Calculated properties

- Mg5Ni4Ag (space group P4/mmm): r2SCAN electrons per atom (filled shells, Ni 3d) 9.1, band centre from the Fermi level (filled shells, Ni 3d) -1.65 eV, electrons per atom (filled shells, Ag 4d) 9.9, band centre from the Fermi level (filled shells, Ag 4d) -5.33 eV